Calculated properties

Compound, Symmetry, Functional, Magnetic moment [μB per formula unit]
Sc2NbCrC3, Cmcm, r²SCAN+rVV10, 0.00